Calculated properties

Crystal & Symmetry & Case & Method & Remark & Result \\
\hline
Ta5Fe4Cu & #123 & - & PET-OMat-S (machine-learned potential) & - & lowest optical phonon frequency at Γ (imaginary shown as negative) 42.46 cm⁻¹ \\
Ti3Si5C8 & P3m1 & - & PBEsol & - & lowest optical phonon frequency at Γ (imaginary shown as negative) 50.03 cm⁻¹ \\
Ti5Ga & #65 & +2% axial strain in the [001] direction & SevenNet-0 (machine-learned potential) & doubtful: it relaxed to a cell whose proportions differ from the given one's by over 8% & lowest optical phonon frequency at Γ (imaginary shown as negative) 81.52 cm⁻¹ \\
ScNi4Cu & #216 & pressurized to 6 GPa & r2SCAN & - & lowest optical phonon frequency at Γ (imaginary shown as negative) 125.2 cm⁻¹ \\
ordered Sr0.25Ca0.75S & #123 & +1.5% axial strain in the [110] direction & r2SCAN+D3(BJ) & - & lowest optical phonon frequency at Γ (imaginary shown as negative) 74.49 cm⁻¹; relative permittivity ε_r (electronic contribution, averaged over directions) 4.516; directionally averaged long-wavelength refractive index 2.125 \\
ordered Hg0.25Cd0.75S0.25Te0.75 & #160 & - & PET-OMAD-S+D3(BJ) (machine-learned potential) & - & lowest optical phonon frequency at Γ (imaginary shown as negative) 15.82 cm⁻¹ \\
ZnIn2SnO6 & #146 & -2.4% axial strain in the [0001] direction & PBEsol & - & lowest optical phonon frequency at Γ (imaginary shown as negative) 115.8 cm⁻¹ \\
Ti3IrAgIn3 & #174 & - & PBEsol & - & lowest optical phonon frequency at Γ (imaginary shown as negative) 74.88 cm⁻¹ \\
Ti7Ir & Pm-3 & - & PBEsol & - & lowest optical phonon frequency at Γ (imaginary shown as negative) 86.85 cm⁻¹ \\
Al2S2ClBr & Cm & - & r2SCAN+D3(BJ) & - & lowest optical phonon frequency at Γ (imaginary shown as negative) 55.46 cm⁻¹ \\
CaAlBiO & #186 & - & SOGGA11 & - & lowest optical phonon frequency at Γ (imaginary shown as negative) 37.45 cm⁻¹ \\
BS & #164 & fixed BSe cell & LDA & - & lowest optical phonon frequency at Γ (imaginary shown as negative) 198.8 cm⁻¹ \\